First-principles data

WC predicts that Ta3Au2 intermetallic (space group I4/mmm) has a conventional cell volume of 173.4 Å³ and a number of atoms in the cell of 10.

PET-MAD-S 1.6 (machine-learned potential) predicts that the cesium silver titanium selenide Cs2Ag2TiSe4 (space group P42/mcm) has a cell volume V of 550.9 Å³ and a number of atoms in the cell of 18.

SevenNet-l3i5 (machine-learned potential) predicts that ordered PtGe0.5Si0.5 (space group Pmma) has a volume of the conventional unit cell of 123.9 Å³ and a number of atoms in the cell of 8.

SevenNet-0 (machine-learned potential) gives Sr2ZrO2Se2 (space group I4/mmm) a unit cell volume (Z = 2) of 292.8 Å³.

r²SCAN+SOC predicts that Hf3Ga5 intermetallic (space group Pmmm) has a unit cell volume (8 atoms) of 140.0 Å³ and a volume per atom of 17.49 Å³.

r2SCAN predicts that HfZr2Ni2 intermetallic (space group C2/m) has a conventional cell volume of 357.2 Å³, a number of formula units Z of 4 and a volume per atom of 17.86 Å³.

r²SCAN+rVV10 gives PrSn2 (space group Cmmm) a unit cell volume (Z = 4) of 336.7 Å³.

PET-OMat-S (machine-learned potential) gives HfTi2Ru3Al6 intermetallic (space group Imm2) a unit cell volume (Z = 2) of 361.0 Å³.

WC predicts that Mg5BeS3Te3 (space group Cm) has a volume of the unit cell (24 atoms) of 610.0 Å³.

r2SCAN gives LiIr (space group R3m) a unit cell volume (hexagonal axes) of 159.0 Å³ and a number of atoms in the cell of 12.

PBEsol predicts that Au2Ag intermetallic (space group Immm) has a cell volume of 101.0 Å³ and a number of formula units Z of 2.

PBEsol predicts that GdAgAl3 intermetallic (space group I4mm) has a unit cell volume (10 atoms) of 194.8 Å³ and a volume per atom of 19.48 Å³.

r²SCAN+U gives the cesium uranium neptunium oxide CsUNpO6 (space group Imma) a unit cell volume of 698.0 Å³ and a number of atoms in the cell of 36.

CHGNet 0.3.0 (machine-learned potential) predicts that half-Heusler ScPtSb has a unit cell volume (Z = 4) of 263.4 Å³.

PBE gives the terbium cobalt beryllium silicide TbCoBeSi (space group Cmcm) a unit cell volume (Z = 4) of 247.4 Å³.

r2SCAN predicts that WPdNi2Ge2 (space group P4mm) has a volume of the conventional unit cell of 81.33 Å³, a number of formula units Z of 1 and a volume per atom of 13.55 Å³.

LAK predicts that Ta2V2GeSi (space group P4mm) has a unit-cell volume of 91.80 Å³ and a number of atoms in the cell of 6.

r2SCAN gives SrCu3Zn2 intermetallic (space group P6/mmm) a conventional cell volume of 99.86 Å³ and a number of formula units Z of 1.

optB86b-vdW predicts that the potassium platinum hafnium sulfide K2Pt3HfS6 (space group R-3m) has a volume of the unit cell (hexagonal axes, 36 atoms) of 808.9 Å³.

r2SCAN gives LaMg6Sn2 intermetallic (space group P4/mmm) a unit cell volume of 224.3 Å³ and a number of formula units Z of 1.

r2SCAN gives Ag2CuSn3 intermetallic (space group P63/mmc) a cell volume (Z = 2) of 259.2 Å³.

r2SCAN gives LiY4Mg3 intermetallic (space group R-3m) a unit cell volume (hexagonal axes) of 659.5 Å³ and a number of formula units Z of 3.

PBE gives the aluminum indium gallium oxide AlIn2GaO6 (space group R3) a unit cell volume (hexagonal axes) of 341.2 Å³ and a number of formula units Z of 3.

MACE-MPA-0 (machine-learned potential) predicts that LaSnO2Br (space group Fmm2) has a unit-cell volume of 1230 Å³ and a number of formula units Z of 12.